DFT results

When tetragonal CePd₅Ag₂(112) surface (I4/mmm, No. 139) is calculated with r2SCAN+rVV10, the specific surface energy is 1.68 J/m2.
When orthorhombic MgCuAl<sub>3</sub> (Pmma) is calculated with r2SCAN+rVV10, the elastic shear modulus is 51 GPa and the Young's modulus (Y) is 128 GPa.
We ran r2SCAN on ZrNi9Sb2 (P4/mmm) and found that its unscreened plasma frequency is 2.69 eV, its Fermi velocity v<sub>F</sub> (rms) is 2.40 ×10⁵ m/s, its product of resistivity and mean free path is 17.7 ×10⁻¹⁶ Ω m², its minimum plasma frequency is 1.19 eV, its plasma frequency along the direction where it is highest is 3.19 eV and its resistivity scaling figure of merit ρλ for the best axis is 12.8 ×10⁻¹⁶ Ω m².
When cubic VMnRuRh (F-43m) is calculated with r2SCAN+SOC, the spin part of the magnetisation is 1.05 T.
We ran r2SCAN with HSE06 band edges on a Ca vacancy defect (Vac<sub>Ca</sub>) in K2NiF4-type Ca<sub>2</sub>GeO<sub>4</sub> and found that its number of unpaired electrons (q = +2) is 2, its number of unpaired electrons (q = +1) is 1, its number of unpaired electrons (q = 0) is 0.00, its number of unpaired electrons (q = -1) is 1 and its number of unpaired electrons (q = -2) is 0.00.
We ran r2SCAN+rVV10 on amorphous Zr73Hf27 oxynitride with 49% N (remark: a learned potential made the glass) and found that its phonon heat capacity C<sub>v</sub>(500 K) in the harmonic approximation is 0.418 J/g·K and its phonon heat capacity C<sub>v</sub>(600 K) in the harmonic approximation is 0.432 J/g·K.
When cubic Ca<sub>3</sub>Ir<sub>4</sub>Si<sub>4</sub> (I-43m) is calculated with r2SCAN, the root-mean-square displacement of Ca along one axis at 0 K is 0.058 angstrom, the root-mean-square displacement of Ir along one axis at 0 K is 0.028 angstrom and the root-mean-square displacement of Si along one axis at 0 K is 0.047 angstrom.
We ran r2SCAN on amorphous Zr63Ti37 (remark: a learned potential made the glass; some cells are partly ordered; this method failed its lab check) and found that its κ<sub>e</sub> + κ<sub>ph</sub> at room temperature is 5.30 W/mK, its 300 K electronic heat conductivity λ<sub>e</sub> is 4.68 W/mK and its vibrational thermal conductivity at room temperature is 0.62 W/mK.